GaAlN2 (Pmc21), interstitial Al, in the growth that favours it most
functional: r²SCAN with HSE06 band edges
remark: further charges may be stable
formation energy for EF in the middle of the band gap: 6.50 eV

NiPtZn (C2/m, #12)
functional: r2SCAN
enthalpy of formation: -0.36 eV/atom

VCl3 (P-1, #2)
functional: r²SCAN+U+rVV10
n(V 3d) per atom summed over filled states: 3.4
occupied V 3d band centre relative to the VBM: -1.84 eV
n(Cl 3p) per atom summed over filled states: 5.4
occupied Cl 3p band centre relative to the VBM: -2.67 eV

Y2Pd3PtIn2 (P3m1, #156)
functional: r2SCAN
bare plasma frequency ωpl: 4.87 eV
r.m.s. Fermi speed: 5.67 ×10⁵ m/s
ρ·λ: 12.7 ×10⁻¹⁶ Ω m²
lowest free-carrier plasma energy: 3.69 eV
maximum plasma frequency: 5.36 eV
ρλ along the most favorable axis: 10.6 ×10⁻¹⁶ Ω m²

TiMn2GaC2 (P6_3/mmc, #194)
functional: r2SCAN
electric field gradient Vzz at C: 0.02 ×10²¹ V/m²

Sc3ZrAg2 (P4/mmm, #123)
functional: r2SCAN
unscreened plasma energy of the conduction electrons: 3.72 eV
unscreened plasma energy (minimum over polarisation directions): 2.77 eV
lowest bulk plasmon energy: 12.24 eV
−ε1/ε2 at 633 nm: 0.44
solar-weighted absorptance of an optically thick sample: 40 %
T_lum (film thickness 10 nm): 38 %

MoB3 (R-3m, #166), under biaxial strain of +0.8% in the (0001) plane
functional: HSE12s
V/N: 9.1 Å3/atom

Ca4FeN4 (Ibca, #73)
functional: r2SCAN
ΔE to next VB (same spin): 0.10 eV